First-principles data

DFT (LDA) predicts that Pt4Se10Ta (C2/m) has a density of states within about 0.4 eV of the Fermi level of 0.357 states/eV per atom.

r2SCAN+rVV10 gives the neutral point defect Va_{Pt} (site 1 of 4) in Pt4SSe5Te2 (P1) (calculated in a cell of 24 atoms) a density of states within about 0.4 eV of the Fermi level of 0.280 states/eV per atom.

r2SCAN+rVV10 gives Pt3Ti2Zn (C2/m) a density of states within about 0.4 eV of the Fermi level of 0.506 states/eV per atom, a spin polarisation near the Fermi level of 15.89 % and a largest spin moment on one atom of 0.822 μB.